First-principles data

Calculations on Li3MoO4 [I-42m] with r2SCAN+U yield a total spin moment of 0.00 μB per formula unit.
Calculations on RbLiWBr6 [C2/c, #15] with r2SCAN+U+rVV10 yield a total spin moment of 0.00 μB per formula unit.